DFT results

We ran r2SCAN on Hf4C3N (Pm-3m, #221) and found that its ΔE_hull is 2 meV per atom, its E_coh is 7.98 eV per atom, its density of states at the Fermi level is 0.16 per eV per atom, its band-structure Sommerfeld coefficient γ_band is 3.04 mJ/(mol K²), its density ρ is 12.93 g/cm3 and its SOC-corrected formation energy is -1.345 eV per atom.